Simulation summary

We ran DFT-r2SCAN on normal spinel O₄SnZn₂ and found that its unit cell volume (Z = 8) is 644.8 Å³.
When Ge₂HgSn₂Te₅ [Imm2] is calculated with DFT-PBEsol, the unit cell volume is 560.0 Å³ and the number of formula units Z is 2.
We ran DFT-HSE06 on AgAuZr [I4mm] and found that its unit cell volume is 112.5 Å³ and its number of atoms in the cell is 6.
When CGeSn [I4₁md] is calculated with MACE-MPA-0 (machine-learned potential), the unit cell volume is 215.9 Å³ and the number of atoms in the cell is 12.
We ran DFT-r2SCAN on AsMn₂PPt₁₀ [I4/mmm] and found that its unit cell volume is 433.3 Å³, its number of atoms in the cell is 28 and its volume per atom is 15.48 Å³.
We ran DFT-PBEsol on Ga₃In₃N₄Sb₂ [P3m1] and found that its unit cell volume is 215.5 Å³, its number of formula units Z is 1 and its volume per atom is 17.96 Å³.
We ran DFT-r2SCAN on Ni₇Pt₄ [P-1] and found that its unit cell volume (11 atoms) is 138.3 Å³.
We ran DFT-r2SCAN on Ba₃N₆P₂Sr [P-3m1] and found that its unit cell volume is 232.6 Å³, its number of atoms in the cell is 12 and its volume per atom is 19.38 Å³.
We ran PET-OMAD-S (machine-learned potential) on AgZn₈ [I4/mmm] and found that its unit cell volume (18 atoms) is 257.7 Å³.
We ran DFT-r2SCAN on AuBaInO₄ [C2/m] and found that its unit cell volume is 498.7 Å³, its number of formula units Z is 4 and its volume per atom is 17.81 Å³.
We ran DFT-PBEsol on SmAgSb2 [P4/nmm] and found that its unit cell volume (8 atoms) is 192.3 Å³ and its volume per atom is 24.04 Å³.
We ran DFT-r2SCAN on AlAu₂MgSr [I-4m2] and found that its unit cell volume (10 atoms) is 224.6 Å³.
When Sc4In2N [I4/mmm] is calculated with r²SCAN+rVV10, the unit cell volume is 286.0 Å³ and the number of formula units Z is 2.
We ran SevenNet-0 (machine-learned potential) on SnTa₃ [Pm-3n] and found that its unit cell volume is 151.4 Å³, its number of atoms in the cell is 8 and its volume per atom is 18.93 Å³.
We ran r²SCAN+U on GeO₄V [Pmmm] and found that its unit cell volume (Z = 4) is 229.7 Å³.
When Ge11Sn [Cm] is calculated with GFN1-xTB (tight binding), the unit cell volume is 598.4 Å³ and the number of formula units Z is 2.